r2SCAN+U shifted to the HSE06 gap gives Ca5Mn4O9 (Cm) a refractive index n (λ → ∞) of 1.93, a clamped-ion dielectric permittivity ε(∞) of 3.73, a refractive index n (λ = 589 nm) of 1.97, a double refraction at long wavelengths of 0.011, a birefringence Δn at 589 nm of 0.012 and an Abbe's number of 34.

r2SCAN+U predicts that CoMnP2O7 (P1) has a computed Eg^dir of 3.24 eV.

r2SCAN+rVV10 gives a (001)-oriented Bi2ZnF12 surface (P-1) (terminated by F over F and F) a cleavage energy of 21.3 meV/Å² and a direction-averaged surface stress (tensile positive) of 0.1 N/m.

HSE06 gives Sr_Zr in O-Zr glass (33.3 at.% Zr, balance O) (averaged over sites) (remark: this method failed its lab check; a learned potential made the glass) a (-1/0) charge transition level above the VBM of 2.09 eV, a (-1/0) charge transition level below the CBM of 3.12 eV, a (-2/0) charge transition level above the VBM of 1.69 eV and a (-2/0) charge transition level below the CBM of 3.51 eV.